{"formula": "CsMgCl₃·6H₂O", "sg": "C2/c, monoclinic", "xc": "r²SCAN", "net magnetization [μB/atom]": 0.00}
{"formula": "Ca4Al", "sg": "Ibam", "xc": "r²SCAN", "net magnetization [μB/atom]": 0.08}
{"formula": "gadolinium nitride (GdN)", "sg": "Fm-3m, cubic", "observed": "saturation moment per atom 3.3 μB (0 K)", "xc": "r2SCAN+D4", "net magnetization [μB/atom]": 3.50}
{"formula": "Ge₂Li₂Ni", "sg": "P4/mbm, tetragonal", "xc": "r²SCAN", "net magnetization [μB/atom]": 0.00}
{"formula": "Au₂GaZr", "sg": "Fm-3m, cubic", "xc": "r²SCAN", "net magnetization [μB/atom]": 0.00}
{"formula": "CoFe₇Zr₄", "sg": "P-3m1, trigonal", "xc": "r²SCAN", "net magnetization [μB/atom]": 1.21}
{"formula": "MnIn2I4", "sg": "P21/m", "xc": "r2SCAN+U+rVV10", "net magnetization [μB/atom]": 0.00}
{"formula": "CoPt₁₂Rh₃", "sg": "P4/mmm, tetragonal", "xc": "SOGGA", "net magnetization [μB/atom]": 0.22}
{"formula": "TiNi15Zn4", "sg": "P4/mmm", "xc": "r²SCAN", "net magnetization [μB/atom]": 0.29}
{"formula": "DyNi₂P₂", "sg": "I4/mmm, tetragonal", "xc": "r²SCAN", "net magnetization [μB/atom]": 0.96}
{"formula": "L12 Co₃Ti", "sg": "Pm-3m, cubic", "case": "(110)-plane biaxial strain: -1.5%", "xc": "r²SCAN", "remark": "doubtful", "net magnetization [μB/atom]": 0.70}
{"formula": "CuAl2(SeO3)4", "sg": "P21/c", "xc": "r2SCAN+U+rVV10", "net magnetization [μB/atom]": 0.00}